At the r2SCAN level, Y12Cr5C15 (space group P-62m, no. 189) shows an Y 4d projected DOS at the Fermi level (states/eV per Y atom) of 0.27, a Cr 3d projected DOS at the Fermi level (states/eV per Cr atom) of 0.19 and a C 2p projected DOS at the Fermi level (states/eV per C atom) of 0.12. At the r2SCAN level, Ti2AuAl (space group P4/mmm, no. 123) shows a Ti 3d projected DOS at the Fermi level (states/eV per Ti atom) of 0.78, an Au 5d projected DOS at the Fermi level (states/eV per Au atom) of 0.11 and an Al 3p projected DOS at the Fermi level (states/eV per Al atom) of 0.24. At the r2SCAN level, Ba6InGe2 (space group Immm, no. 71) shows a Ba 5d projected DOS at the Fermi level (states/eV per Ba atom) of 0.48, an In 5s projected DOS at the Fermi level (states/eV per In atom) of 0.031, an In 5p projected DOS at the Fermi level (states/eV per In atom) of 1.39, a Ge 4s projected DOS at the Fermi level (states/eV per Ge atom) of 0.008 and a Ge 4p projected DOS at the Fermi level (states/eV per Ge atom) of 0.76. According to r2SCAN, Y3Pt4Si4 (space group Immm) has an Y 4d projected DOS at the Fermi level (states/eV per Y atom) of 0.74, a Pt 5d projected DOS at the Fermi level (states/eV per Pt atom) of 0.42 and a Si 3p projected DOS at the Fermi level (states/eV per Si atom) of 0.41. According to r2SCAN, Fe2CoAl (space group P4mm) has a Fe 3d projected DOS at the Fermi level (states/eV per Fe atom) of 0.88, a Co 3d projected DOS at the Fermi level (states/eV per Co atom) of 0.54 and an Al 3p projected DOS at the Fermi level (states/eV per Al atom) of 0.13. At the r2SCAN level, CrFe4Pd15 (space group P4/mmm) shows a Cr 3d projected DOS at the Fermi level (states/eV per Cr atom) of 1.27, a Fe 3d projected DOS at the Fermi level (states/eV per Fe atom) of 0.41 and a Pd 4d projected DOS at the Fermi level (states/eV per Pd atom) of 0.54. According to r²SCAN+U, BiMnO4 (space group I4_1md, no. 109) has a Mn 3d projected DOS at the Fermi level (states/eV per Mn atom) of 0.19, a Bi 6s projected DOS at the Fermi level (states/eV per Bi atom) of 0.082, a Bi 6p projected DOS at the Fermi level (states/eV per Bi atom) of 0.013 and an O 2p projected DOS at the Fermi level (states/eV per O atom) of 0.085. At the r2SCAN level, Sc4NiRh2Pd (space group R-3m) shows a Sc 3d projected DOS at the Fermi level (states/eV per Sc atom) of 0.44, a Ni 3d projected DOS at the Fermi level (states/eV per Ni atom) of 0.56, a Rh 4d projected DOS at the Fermi level (states/eV per Rh atom) of 0.39 and a Pd 4d projected DOS at the Fermi level (states/eV per Pd atom) of 0.21. At the r2SCAN level, HfZrRhCu (space group Amm2, no. 38) shows a Hf 5d projected DOS at the Fermi level (states/eV per Hf atom) of 0.86, a Zr 4d projected DOS at the Fermi level (states/eV per Zr atom) of 1.28, a Rh 4d projected DOS at the Fermi level (states/eV per Rh atom) of 0.36 and a Cu 3d projected DOS at the Fermi level (states/eV per Cu atom) of 0.15. At the r2SCAN level, Pt7Ag4 (space group Cm, no. 8) shows a Pt 5d projected DOS at the Fermi level (states/eV per Pt atom) of 1.16 and an Ag 4d projected DOS at the Fermi level (states/eV per Ag atom) of 0.11. According to r2SCAN, La3NiSn7 (space group Amm2, no. 38) has a La 5d projected DOS at the Fermi level (states/eV per La atom) of 0.45, a La 4f projected DOS at the Fermi level (states/eV per La atom) of 0.096, a Ni 3d projected DOS at the Fermi level (states/eV per Ni atom) of 0.42, a Sn 5s projected DOS at the Fermi level (states/eV per Sn atom) of 0.048 and a Sn 5p projected DOS at the Fermi level (states/eV per Sn atom) of 0.29. At the r2SCAN level, Fe2Ni3Pt3 (space group Pmmm) shows a Fe 3d projected DOS at the Fermi level (states/eV per Fe atom) of 0.41, a Ni 3d projected DOS at the Fermi level (states/eV per Ni atom) of 0.72 and a Pt 5d projected DOS at the Fermi level (states/eV per Pt atom) of 0.27. According to r2SCAN, Tc3Pd (space group P6_3/mmc, no. 194) has a Tc 4d projected DOS at the Fermi level (states/eV per Tc atom) of 0.42 and a Pd 4d projected DOS at the Fermi level (states/eV per Pd atom) of 0.11. At the r2SCAN level, Ag2Zn8Ga (space group C2/m, no. 12) shows an Ag 4d projected DOS at the Fermi level (states/eV per Ag atom) of 0.041, a Zn 3d projected DOS at the Fermi level (states/eV per Zn atom) of 0.007, a Ga 4s projected DOS at the Fermi level (states/eV per Ga atom) of 0.069 and a Ga 4p projected DOS at the Fermi level (states/eV per Ga atom) of 0.35. At the r2SCAN level, Ba2Au6Ga (space group P-3m1, no. 164) shows a Ba 5d projected DOS at the Fermi level (states/eV per Ba atom) of 0.35, an Au 5d projected DOS at the Fermi level (states/eV per Au atom) of 0.070, a Ga 4s projected DOS at the Fermi level (states/eV per Ga atom) of 0.12 and a Ga 4p projected DOS at the Fermi level (states/eV per Ga atom) of 0.43. According to r²SCAN+rVV10, Sr2Pd4AuBi3 (space group P-4m2, no. 115) has a Sr 4d projected DOS at the Fermi level (states/eV per Sr atom) of 0.36, a Pd 4d projected DOS at the Fermi level (states/eV per Pd atom) of 0.30, an Au 5d projected DOS at the Fermi level (states/eV per Au atom) of 0.084, a Bi 6s projected DOS at the Fermi level (states/eV per Bi atom) of 0.040 and a Bi 6p projected DOS at the Fermi level (states/eV per Bi atom) of 0.56. At the r2SCAN level, HfZrAuN (space group Cmcm, no. 63) shows a Hf 5d projected DOS at the Fermi level (states/eV per Hf atom) of 0.30, a Zr 4d projected DOS at the Fermi level (states/eV per Zr atom) of 0.52, an Au 5d projected DOS at the Fermi level (states/eV per Au atom) of 0.049 and a N 2p projected DOS at the Fermi level (states/eV per N atom) of 0.055. At the r2SCAN level, ScIr2Al2 (space group P4/mbm, no. 127) shows a Sc 3d projected DOS at the Fermi level (states/eV per Sc atom) of 0.82, an Ir 5d projected DOS at the Fermi level (states/eV per Ir atom) of 0.32 and an Al 3p projected DOS at the Fermi level (states/eV per Al atom) of 0.22. At the r2SCAN level, BaZn2GaP (space group I4mm, no. 107) shows a Ba 5d projected DOS at the Fermi level (states/eV per Ba atom) of 0.19, a Zn 3d projected DOS at the Fermi level (states/eV per Zn atom) of 0.006, a Ga 4s projected DOS at the Fermi level (states/eV per Ga atom) of 0.020, a Ga 4p projected DOS at the Fermi level (states/eV per Ga atom) of 0.28 and a P 3p projected DOS at the Fermi level (states/eV per P atom) of 0.10. According to r²SCAN+rVV10, Na3PTe4 (space group I-43m, no. 217) has a P 3p projected DOS at the Fermi level (states/eV per P atom) of 0.001, a Te 5s projected DOS at the Fermi level (states/eV per Te atom) of 0.00 and a Te 5p projected DOS at the Fermi level (states/eV per Te atom) of 0.088. At the r²SCAN+rVV10 level, LaGeBi (space group Cmcm, no. 63) shows a La 5d projected DOS at the Fermi level (states/eV per La atom) of 0.31, a La 4f projected DOS at the Fermi level (states/eV per La atom) of 0.069, a Ge 4s projected DOS at the Fermi level (states/eV per Ge atom) of 0.009, a Ge 4p projected DOS at the Fermi level (states/eV per Ge atom) of 0.17, a Bi 6s projected DOS at the Fermi level (states/eV per Bi atom) of 0.029 and a Bi 6p projected DOS at the Fermi level (states/eV per Bi atom) of 0.24. According to r2SCAN, Ba2AgAu3Ge4 (space group P-4m2, no. 115) has a Ba 5d projected DOS at the Fermi level (states/eV per Ba atom) of 0.40, an Ag 4d projected DOS at the Fermi level (states/eV per Ag atom) of 0.099, an Au 5d projected DOS at the Fermi level (states/eV per Au atom) of 0.12, a Ge 4s projected DOS at the Fermi level (states/eV per Ge atom) of 0.051 and a Ge 4p projected DOS at the Fermi level (states/eV per Ge atom) of 0.55. According to r2SCAN, DyPd2Si (space group Pnma, no. 62) has a Dy 5d projected DOS at the Fermi level (states/eV per Dy atom) of 0.46, a Pd 4d projected DOS at the Fermi level (states/eV per Pd atom) of 0.15 and a Si 3p projected DOS at the Fermi level (states/eV per Si atom) of 0.34. At the r2SCAN level, CrPt12Al3 (space group P4/mmm, no. 123) shows a Cr 3d projected DOS at the Fermi level (states/eV per Cr atom) of 2.38, a Pt 5d projected DOS at the Fermi level (states/eV per Pt atom) of 0.87 and an Al 3p projected DOS at the Fermi level (states/eV per Al atom) of 0.10.